## orthorhombic La2Ge3Si (space group Fmmm, #69)
r²SCAN results
volume: 24 Å3/atom